BaScF6 in R-3m by HSE06 => calculated band gap 0.0 eV
MgZn2-type Re2Sc by HSE06 => calculated band gap 0.0 eV; vs expt.: band gap = 0 eV (MgZn2 type, a metal, no gap)
LiNa3Sb2Se6 in C2/m by HSE06 => calculated band gap 0.0 eV
Ca2Pt2P in C2/c by r²SCAN => calculated band gap 0.0 eV
Sn2TiTe6 in P-31m by MS2 => calculated band gap 0.0 eV
Hg5Al2Te8 in I-4m2 by r²SCAN => calculated band gap 0.7 eV
PuLaS3 in Pnma by r²SCAN => calculated band gap 0.4 eV
magnesium cobalt pyrophosphate (MgCoP2O7) in C2 by GW (G0W0 from r2SCAN) => calculated band gap 5.1 eV